Ba2Sr8Mg in C2/m was studied in r2SCAN, where its V/N equals 54.4 Å3/atom.
Within r²SCANh, NbSbO4 in Pc is found to have a high-frequency dielectric constant of 5.43, a wavenumber of the lowest optical phonon at the Γ point of 93 cm-1 and a top of the phonon spectrum at Γ with the LO–TO correction applied of 823 cm-1.
ScFeGeSe5 in Cmce, #64 was studied in r²SCAN+rVV10, where its ΔE_f equals -0.79 eV per atom.
InP2S6 in R3 (at 600 K) was studied in r²SCAN+rVV10, where its cutoff frequency for 50% of the phonon heat transport in 100 nm grains equals 37 cm-1 and its cutoff frequency for 90% of the phonon heat transport in 100 nm grains equals 66 cm-1.
Within PET-OMat-S (machine-learned potential), the (010) surface of TaV2N in C2/m (4.4 Å film) is found to have an E_surf of 2.16 J/m2.
The F-Be pair (F(O)–Be(Ga)) in β-Ga2O3 was studied in r2SCAN, where its E_b ((Be(Ga)–F(O))• formed from Be(Ga)× + F(O)•, positive = bound) equals 0.52 eV and its E_b ((Be(Ga)–F(O))× formed from Be(Ga)′ + F(O)•, positive = bound) equals 1.10 eV.
Within LDA, Mg2CaSb2 in I4/mmm, #139 is found to have a reflectance at 589 nm of 50.74 %, an index of refraction n for 589 nm light of 5.046, an extinction coefficient k at 589 nm of 2.103, an index of refraction n for 193 nm light of 0.526 and an extinction coefficient k at 193 nm of 2.084.
FeOsO4 in I41md was studied in r²SCAN+U (remark: may be too low, without LO-TO splitting), where its phonon cut-off frequency ν_max equals 765 cm-1.
In8CuSr2 in P4/mmm, #123 was studied in r2SCAN, where its 400–700 nm absorption cross section per volume of a sphere in water in the small-particle limit equals 12 μm²/μm³ and its 700–1350 nm absorption cross section per volume of a sphere in water in the small-particle limit equals 2.4 μm²/μm³.
MgMnTiP3O12 in Cc, #9 was studied in r²SCAN+U, where its effective density of states in the valence band at 300 K equals 9e+19 cm^-3, its valence-band separation E_v1 − E_v2 within the VBM spin channel equals 0.24 eV and its energy offset to the valence-band maximum of the other spin channel equals 0.97 eV.
ordered Sn2.5Ge0.5Sb2 in I4/mmm, #139 was studied in r²SCAN+rVV10, where its free-carrier plasma energy without interband screening equals 7.95 eV, its lowest bulk plasmon energy equals 14.83 eV, its localized surface plasmon resonance quality factor −ε_1/ε_2 at 633 nm equals 1.6, its solar absorptivity of the opaque material equals 14 %, its daylight transmission at 10 nm thickness equals 14 % and its width of the hyperbolic region equals 0.00 eV.
Within r²SCAN with HSE06 band edges, a native Ge interstitial in BeGeN2 in Pna21, #33 (remark: further charges may be stable) is found to have a transition level ε(-/3-) measured from the VBM of 4.50 eV and a transition level ε(-/3-) measured down from the CBM of 0.53 eV.
ScFeRbF6 in C2, #5 was studied in HSE06, where its maximum magnitude of the atomic-sphere moment μ(Fe) equals 3.50 μ_B.
Within r2SCAN, CaPdAuBi in F-43m is found to have a free-carrier plasma energy without interband screening of 4.30 eV, a lowest bulk plasmon energy of 11.68 eV, a localized surface plasmon resonance quality factor −ε_1/ε_2 at 633 nm of 0.60, a solar absorptivity of the opaque material of 38 %, a daylight transmission at 10 nm thickness of 33 % and a mean interband ε″ (800–2500 nm) of 38.
Within r2SCAN, AlInCu in P4/nmm, #129 is found to have a L* (CIELAB colour) of 82, an a* value of -5, a b* value of -13 and a CIELAB chroma of 14.
Within HSE06, N at the S position in wurtz-stannite HgCu2SiS4 (site at 0 0.36 0.09, multiplicity 2, Wyckoff letter a) (remark: further charges may be stable) is found to have a transition level ε(0/-) measured from the VBM of 0.55 eV and a transition level ε(0/-) measured down from the CBM of 1.09 eV.
Within r2SCAN, ZnAgHf in P-6m2, #187 is found to have a worst-axis resistivity scaling figure of merit ρ_0 × λ of 20.6 ×10⁻¹⁶ Ω m².
SrLa2ZrO6 in R3 was studied in optB86b-vdW, where its V/N equals 15.9 Å3/atom.
Within r2SCAN, PtNi2 in Pnma, #62 is found to have a V/N of 12.3 Å3/atom.
Within r2SCAN, the (031) face of RhTc8Ge in Amm2, #38 is found to have an E_surf of 2.49 J/m2.
Hg2La in P6/mmm, #191 was studied in Meep, on r²SCAN+D4, where its wire-grid PER at 365 nm equals 26.6 dB and its pass-axis transmittance of the wire grid at 365 nm equals 66 %.
YLa2Al in P4/mmm, #123 was studied in PET-OMAD-S (machine-learned potential) (remark: doubtful: it relaxed to a cell whose proportions differ from the given one's by over 8%; without LO-TO splitting), where its highest optical phonon frequency at Γ equals 164 cm-1.
Within r2SCAN, the (10-14) face of Ba2NH in R-3m, #166 (top layer Ba, then NH) is found to have an outward displacement of the outermost Ba atoms relative to the slab centre of -0.04 Å.
C on O's site next to Sn on In's site in bixbyite In2O3 in Ia-3 was studied in r2SCAN (remark: C_O–Sn_In(+5) may not be converged), where its transition level ε(5+/2+) measured from the VBM equals 1.28 eV.